| compound | symmetry | case | functional | remark | result | measured |
|---|---|---|---|---|---|---|
| trigonal Se | - | shear strain of +3% between the [11-20] and [0001] directions | DFT-PBEsol | - | m_h* (harmonic average over directions) 0.466 m_e | unstrained Se (trigonal, P3121): hole mass = 1.4 m_e (density-of-states) |
| InGaTlSb3 | No. 9 | - | HISS | doubtful: the gap is so narrow that the bands may be inverted | m_h* (harmonic average over directions) 0.041 m_e | - |
| InAl5P4As2 | No. 156 | - | DFT-PBEsol | - | m_h* (harmonic average over directions) 0.287 m_e; VRH shear modulus G 40.38 GPa; modulus of elasticity (Hill average) 103.3 GPa; C11 139.2 GPa; C12 50.61 GPa | - |
| ordered ZnS0.5Se0.25Te0.25 | No. 156 | -2% [0001] uniaxial strain | rev-vdW-DF2 | doubtful: the gap is so narrow that the bands may be inverted | m_h* (harmonic average over directions) 0.265 m_e | - |
| Lu3NbO7 | No. 63 | - | r2SCAN+D3(BJ)-ATM | - | m_h* (harmonic average over directions) 3.422 m_e | - |
| SrSnF6 | No. 166 | - | PBEsol+U | doubtful | m_h* (harmonic average over directions) 2.722 m_e | - |
| As2SSe2 | No. 12 | at 0.5 GPa | r2SCAN+D4 | - | m_h* (harmonic average over directions) 0.443 m_e; median optical excitation energy 3.084 eV | - |
| ordered SrSi0.5Ge0.5N2 | No. 82 | - | r2SCAN+D3(BJ) | - | m_h* (harmonic average over directions) 1.314 m_e; maximum zone-centre phonon frequency ω_max of the modelled cell 869.6 cm-1 | - |
| CdB2PbO6 | R-3 | - | LDA+U | - | m_h* (harmonic average over directions) 1.494 m_e | - |
| Na2Ag2TiS4 | No. 21 | - | DFT-PBEsol | - | m_h* (harmonic average over directions) 0.723 m_e | - |
| Rb2I2BrCl | P-1 | 2 + 2 superlattice | DFT (r2SCAN) | doubtful | m_h* (harmonic average over directions) 2.369 m_e | - |
| ordered Al0.625Ga0.375N | No. 21 | +1.5% [100] uniaxial strain | mBJ | doubtful | m_h* (harmonic average over directions) 0.652 m_e | - |
| ordered Pb2Bi2Se2.5Te2.5 | No. 6 | - | DFT (LDA) | - | m_h* (harmonic average over directions) 0.223 m_e | - |
| BaScTe3 | C2/m | - | DFT (r2SCAN) | doubtful: it relaxed to a cell whose proportions differ from the given one's by over 8% | m_h* (harmonic average over directions) 0.599 m_e; VRH shear modulus G 11.13 GPa; modulus of elasticity (Hill average) 28.85 GPa; polycrystalline Poisson's ratio ν (Hill average) 0.296; isotropic aggregate V_P 2.807 km s⁻¹; transverse acoustic velocity v_T in polycrystalline form 1.510 km s⁻¹ | - |
| C10H10Br4N2Zn | No. 14 | - | r2SCAN+D3(BJ) | doubtful | m_h* (harmonic average over directions) 8.745 m_e | - |
| GaTaO4 | No. 1 | - | SOGGA | doubtful | m_h* (harmonic average over directions) 8.606 m_e | - |
| Sr4AsBiO | No. 107 | - | r2SCAN+D3(BJ)-ATM | doubtful | m_h* (harmonic average over directions) 0.330 m_e | - |
| CsYbO2 | No. 166 | - | DFT (r2SCAN) | 4f levels left out | m_h* (harmonic average over directions) 1.146 m_e | - |
| Sr4PBiO | No. 107 | - | MGGAC | doubtful | m_h* (harmonic average over directions) 0.441 m_e | - |
| B4PAsSb2 | No. 25 | - | TM | doubtful: the gap is so narrow that the bands may be inverted | m_h* (harmonic average over directions) 0.235 m_e | - |
| ordered Cd0.5Zn0.5Te0.25S0.75 | No. 8 | - | DFT-PBEsol | - | m_h* (harmonic average over directions) 0.244 m_e | - |
| LaLuAl2O6 | No. 123 | - | DFT-PBEsol | doubtful | m_h* (harmonic average over directions) 0.844 m_e | - |
| B4SbAsP2 | No. 6 | shear strain of +1.5% between the [010] and [001] directions | AM05 | doubtful: the gap is so narrow that the bands may be inverted | m_h* (harmonic average over directions) 0.340 m_e | - |
| NaIrS2 | No. 156 | - | PBEsol+SOC | - | m_h* (harmonic average over directions) 1.034 m_e | - |
| SrSeF6 | C2/m | - | SG4 | doubtful | m_h* (harmonic average over directions) 1.415 m_e | - |
| Zn3Se2Te | No. 157 | - | GLLB-SC | - | m_h* (harmonic average over directions) 0.287 m_e | - |
| AgNa2VSe4 | No. 121 | same cell size and shape as KNa2VSe4 | DFT-PBEsol | - | m_h* (harmonic average over directions) 0.578 m_e | - |
| CaTiCl6 | R-3 | - | DFT (LDA) | - | m_h* (harmonic average over directions) 0.945 m_e; VRH shear modulus G 15.19 GPa; modulus of elasticity (Hill average) 38.98 GPa; C11 50.05 GPa; C12 15.36 GPa | - |
| Bi6O8Se | No. 148 | - | LAK | doubtful | m_h* (harmonic average over directions) 1.788 m_e | - |
| Li2RhO2F | No. 164 | - | SOGGA11 | doubtful | m_h* (harmonic average over directions) 5.528 m_e | - |
| C6Br6 | P21/c | - | optB88-vdW | - | m_h* (harmonic average over directions) 2.291 m_e | - |
| CdGeCl6 | No. 148 | - | optB86b-vdW | doubtful | m_h* (harmonic average over directions) 1.966 m_e | - |